Sc5YS6 [C2/m]; DFT-r2SCAN; energy above hull: 25 meV/atom; cohesive energy: 5.62 eV/atom; states at Fermi level: 0.49 per eV per atom; unenhanced Sommerfeld coefficient: 13.9 mJ/(mol K²); density: 3.83 g/cm³
SrNi2F8 [C2]; r²SCAN+U; isochoric heat capacity (50 K): 42 J/(mol K); isochoric heat capacity (100 K): 107 J/(mol K); isochoric heat capacity (200 K): 188 J/(mol K); isochoric heat capacity (298 K): 226 J/(mol K); isochoric heat capacity (600 K): 260 J/(mol K); isochoric heat capacity (1000 K): 268 J/(mol K)
potassium nitrite (KNO2) [P21/c]; DFT-r2SCAN; vibrational entropy (50 K): 20.0 J/(mol K); vibrational entropy (100 K): 52.0 J/(mol K); vibrational entropy (200 K): 96.8 J/(mol K); vibrational entropy (298 K): 126.0 J/(mol K); vibrational entropy (600 K): 183.6 J/(mol K); vibrational entropy (1000 K): 230.4 J/(mol K) [lab value: KNO2 (rhombic): standard entropy = 36.35 cal/(mol K) (298 K)]
PdRuAs6 [Pn-3]; first-order quasi-harmonic phonons in HSE06 (with r²SCAN's k-mesh correction); mean linear thermal expansion at 300 K by HSE06: 6.7 10⁻⁶/K; mean linear thermal expansion from 300 to 1000 K by HSE06: 7.2 10⁻⁶/K; mean Grüneisen parameter at 300 K by HSE06: 1.28; thermal pressure coefficient at 300 K by HSE06: 2.53 MPa/K; Reuss bulk modulus at 300 K by HSE06: 123.6 GPa; heat capacity at constant pressure at 300 K by HSE06: 184.8 J/(mol K)
Co4Ir4Si3Ge [Pm]; PBEsol+DMFT; electronic heat capacity coefficient γ: 40.76 mJ/(mol K²)
Sn2Zn3Pt2 [P63/mmc]; DFT-r2SCAN; energy above hull: 0.0 meV/atom; cohesive energy: 3.66 eV/atom; states at Fermi level: 0.25 per eV per atom; unenhanced Sommerfeld coefficient: 4.13 mJ/(mol K²); density: 10.77 g/cm³; formation energy with spin-orbit coupling: -0.458 eV/atom
ZnNiSi2O6 [C2/c]; harmonic phonons (r²SCAN+U, with PBEsol+U's Born charges); ratio of the lowest phonon gap's upper edge to its lower (1 if there is no gap) by r2SCAN+U: 1.04; zero-point energy by r2SCAN+U: 87.5 meV per atom; vibrational entropy at 298 K by r2SCAN+U: 158 J/(mol K); harmonic heat capacity at 298 K by r2SCAN+U: 166 J/(mol K)
ZnNi2Mg2 [P4/mbm]; DFT-r2SCAN; energy above hull: 73 meV/atom; cohesive energy: 2.98 eV/atom; states at Fermi level: 0.63 per eV per atom; unenhanced Sommerfeld coefficient: 7.40 mJ/(mol K²); density: 5.20 g/cm³
Yb3GeO [Pnma]; DFT-r2SCAN; energy above hull: 0.0 meV/atom; cohesive energy: 4.28 eV/atom; states at Fermi level: 0.29 per eV per atom; unenhanced Sommerfeld coefficient: 3.45 mJ/(mol K²); density: 9.94 g/cm³; formation energy with spin-orbit coupling: -1.704 eV/atom
Ti4C2SeS [P-6m2]; DFT-r2SCAN; energy above hull: 3 meV/atom; cohesive energy: 6.25 eV/atom; states at Fermi level: 0.25 per eV per atom; unenhanced Sommerfeld coefficient: 4.72 mJ/(mol K²); density: 5.24 g/cm³
Tl3Ce3TiS8 [R-3m]; r²SCAN+rVV10; energy above hull: 69 meV/atom; cohesive energy: 4.90 eV/atom; states at Fermi level: 0.43 per eV per atom; unenhanced Sommerfeld coefficient: 15.0 mJ/(mol K²); density: 5.30 g/cm³; formation energy with spin-orbit coupling: -1.559 eV/atom
zinc blende Si0.5Ge0.5 [F-43m], under 1.5 GPa pressure; DFT-r2SCAN; mean linear thermal expansion coefficient at 300 K: 3.865 10⁻⁶/K; mean Grüneisen parameter at 300 K: 0.628; heat capacity at constant pressure at 300 K: 21.31 J/(mol K); entropy at 298.15 K: 24.33 J/(mol K)
PtRh2Sc3 [P4/mmm]; DFT-r2SCAN; energy above hull: 13 meV/atom; cohesive energy: 5.92 eV/atom; states at Fermi level: 0.50 per eV per atom; unenhanced Sommerfeld coefficient: 7.02 mJ/(mol K²); density: 8.75 g/cm³; formation energy with spin-orbit coupling: -1.134 eV/atom
Ti3Ru2Fe [P4/mmm], at 12 GPa; PBEsol+DMFT; electronic heat capacity coefficient γ: 4.908 mJ/(mol K²)
Pt3Rh3Nb2 [Pmmm]; DFT-r2SCAN; energy above hull: 6 meV/atom; cohesive energy: 6.44 eV/atom; states at Fermi level: 0.50 per eV per atom; unenhanced Sommerfeld coefficient: 9.44 mJ/(mol K²); density: 14.92 g/cm³; formation energy with spin-orbit coupling: -0.656 eV/atom
AlCr3B4 [Pmmm]; DFT-r2SCAN; energy above hull: 0.0 meV/atom; cohesive energy: 5.23 eV/atom; states at Fermi level: 0.20 per eV per atom; unenhanced Sommerfeld coefficient: 3.84 mJ/(mol K²); density: 5.38 g/cm³